[PBEsol] monoclinic Ru₄NiGe₅ in C2/m, monoclinic: unit cell volume = 267.8 Å³, number of formula units Z = 2
[r2SCAN] hexagonal LiLaGe in P6₃mc, hexagonal: unit cell volume (Z = 2) = 141.6 Å³, volume per atom = 23.60 Å³
[PBE] monoclinic indium metaphosphate in Cc, monoclinic: unit cell volume (52 atoms) = 723.9 Å³
[MS-PBEl] tetragonal BaCaMo₂N₂ in P4̄m2, tetragonal: unit cell volume (6 atoms) = 115.8 Å³, volume per atom = 19.31 Å³
[MACE-MPA-0 (machine-learned potential)] monoclinic Ni₂Cu₃Al₅ in Cm, monoclinic: unit cell volume = 270.9 Å³, number of atoms in the cell = 20
[PBEsol] rhombohedral KNaTaWO₆ in R3m, rhombohedral: unit cell volume (hexagonal axes) = 727.8 Å³, number of atoms in the cell = 60
[r2SCAN] rhombohedral CrZr₃S₆ in R3̄, rhombohedral: unit cell volume (hexagonal axes, 30 atoms) = 615.6 Å³
[HSE06] tetragonal SrNb₂Sb₂O₉ in I4/mmm, tetragonal: unit cell volume (28 atoms) = 360.6 Å³
[PBE] BaSrHf2O6 in P4/mmm: unit cell volume = 144.6 Å³, number of formula units Z = 1
[r2SCAN] LiGa3 in Pm-3m: unit cell volume = 64.00 Å³, number of formula units Z = 1
[PBEsol] rhombohedral barium fluorosilicate in R3̄m, rhombohedral: unit cell volume (hexagonal axes) = 311.2 Å³, number of atoms in the cell = 24
[r2SCAN] MnVBO4 in Pnma: unit cell volume = 273.6 Å³, number of atoms in the cell = 28
[PBEsol] orthorhombic gallium vanadate in Cmmm, orthorhombic: unit cell volume (Z = 2) = 118.2 Å³
[revPBE+D3] orthorhombic CsSc(SeO₃)₂ in Pnma, orthorhombic: unit cell volume = 704.4 Å³, number of formula units Z = 4
[r²SCAN+U+rVV10] triclinic MnInO(AsO₄) in P1̄, triclinic: unit cell volume (32 atoms) = 402.2 Å³
[r2SCAN] tetragonal AlCu in P4/mmm, tetragonal (remark: doubtful: it relaxed to a cell whose proportions differ from the given one's by over 8%): unit cell volume (Z = 1) = 26.07 Å³, volume per atom = 13.04 Å³
[r²SCAN+U] monoclinic Cu₈Al₄CrGeO₁₄ in Cm, monoclinic: unit cell volume (Z = 2) = 581.8 Å³
[PBEsol] rhombohedral Al₄AsSb₃ in R3m, rhombohedral: unit cell volume (hexagonal axes, 24 atoms) = 664.7 Å³
[r²SCAN+rVV10] LaAuCdAs2 in P3m1: unit cell volume (5 atoms) = 120.6 Å³
[MACE-MPA-0 (machine-learned potential)] trigonal AgCuAl in P3m1, trigonal: unit cell volume = 45.65 Å³, number of formula units Z = 1
[r2SCAN] tetragonal Ba₂TiSnO₆ in P4mm, tetragonal: unit cell volume (Z = 1) = 135.6 Å³, volume per atom = 13.56 Å³
[PBEsol] Sr2FeO3 in Immm (remark: doubtful): unit cell volume = 168.8 Å³, number of atoms in the cell = 12
[r2SCAN] tetragonal ScPt₄Al in P4/mmm, tetragonal: unit cell volume = 183.5 Å³, number of atoms in the cell = 12
[SevenNet-l3i5+D3(BJ) (machine-learned potential)] monoclinic SnPtS₂SeTe in Pm, monoclinic (remark: doubtful: it relaxed to a cell whose proportions differ from the given one's by over 8%): unit cell volume = 275.1 Å³, number of atoms in the cell = 12, volume per atom = 22.92 Å³
[r²SCAN+rVV10] rhombohedral Nd₅Th₃P₈ in R3̄m, rhombohedral: unit cell volume (hexagonal axes, Z = 3) = 1218 Å³
[r2SCAN] 8H-zinc sulphide in P6₃mc, hexagonal: unit cell volume = 313.1 Å³, number of formula units Z = 8
[r2SCAN] indium vanadate-III: unit cell volume = 325.9 Å³, number of atoms in the cell = 24
[GAM] tetragonal Sn₂SSe in P4̄m2, tetragonal (remark: doubtful: it relaxed to a cell whose proportions differ from the given one's by over 8%): unit cell volume = 134.0 Å³, number of formula units Z = 1, volume per atom = 33.51 Å³
[r2SCAN] SrRhCl6 in R-3m (remark: doubtful: it relaxed to a cell whose proportions differ from the given one's by over 8%): unit cell volume (hexagonal axes) = 603.5 Å³, number of atoms in the cell = 24
[r2SCAN] monoclinic NbMoSeS₂ in P2₁/m, monoclinic: unit cell volume (10 atoms) = 184.3 Å³
[r²SCAN+rVV10] BaSrTl4S4 in P2/m: unit cell volume = 299.2 Å³, number of atoms in the cell = 10, volume per atom = 29.92 Å³
[HSE12s] hexagonal Ti₄AlC₂S in P6̄m2, hexagonal: unit cell volume (8 atoms) = 103.3 Å³, volume per atom = 12.91 Å³